Computed values

- CoAl32N31 [P-43m]: DFT-r2SCAN volume of the unit cell (64 atoms) 681.0 Å³
- Mg2MoAs2F [P-6m2]: DFT-PBE volume of the unit cell 114.0 Å³, number of formula units Z 1
- Hg2Zn3S3Se2 [R3m]: HISS+SOC unit cell volume (hexagonal axes) 687.9 Å³, number of formula units Z 3, volume per atom 22.93 Å³
- Pd9NiAg2 [P4/mmm]: DFT-PBEsol conventional cell volume (12 atoms) 174.4 Å³
- Be4TaCr [P63/mmc]: DFT-PBE unit-cell volume 245.3 Å³, number of atoms in the cell 24
- ordered In0.5Al2.5N2As [R3]: TM cell volume V (hexagonal axes, 36 atoms) 564.9 Å³
- PbTe [Cmcm]: r2SCAN+rVV10 unit-cell volume (Z = 4) 270.2 Å³, volume per atom 33.78 Å³
- CaCu5-type LaCo5: DFT-r2SCAN unit-cell volume (Z = 1) 88.02 Å³
- MgZr3N [Pm-3m]: r2SCAN+SOC unit-cell volume (5 atoms) 92.24 Å³
- CdZn3Se4 [Cm]: SevenNet-0 (machine-learned potential) cell volume 402.4 Å³, number of formula units Z 2
- wilkmanite (Ni3Se4) [C2/m]: MACE-MPA-0 (machine-learned potential) unit cell volume 237.5 Å³, number of atoms in the cell 14
- Zr2Sn3S4Se6 [P3m1]: rVV10 conventional cell volume 380.7 Å³, number of formula units Z 1
- MgNb2Ir3 [P4/mmm]: DFT-PBEsol conventional cell volume 92.36 Å³, number of atoms in the cell 6
- Cs2PdHg2Cl8 [C2/m]: rVV10 unit cell volume (26 atoms) 758.4 Å³
- Na6CuCrF12 [R-3]: PBE+U volume of the unit cell (hexagonal axes, 60 atoms) 835.8 Å³, volume per atom 13.93 Å³
- hexagonal GeO2: rigid-ion Morse (force field) volume of the unit cell 149.6 Å³, number of formula units Z 3
- HfV2O7 [P21/c]: DFT-r2SCAN unit cell volume 734.8 Å³, number of formula units Z 4
- BAlN2 [P-4m2]: DFT-PBEsol unit cell volume 32.22 Å³, number of formula units Z 1
- Sr4GaON3 [Pbca]: DFT-r2SCAN cell volume V (Z = 8) 1275 Å³
- Ca2PF [P-3m1]: DFT-PBEsol cell volume V (4 atoms) 87.21 Å³
- PbFI [P4/nmm]: vdW-DF-cx cell volume (6 atoms) 156.4 Å³, volume per atom 26.07 Å³
- ScGa2AlO6 [R3]: SevenNet-0 (machine-learned potential) unit cell volume (hexagonal axes) 306.2 Å³, number of atoms in the cell 30, volume per atom 10.21 Å³
- GaAlO3 [R3c]: PBEsol+D3(BJ) unit cell volume (hexagonal axes) 274.8 Å³, number of atoms in the cell 30
- La8Cu2Ag [C2/m]: PET-MAD-S 1.6 (machine-learned potential) unit cell volume 656.2 Å³, number of atoms in the cell 22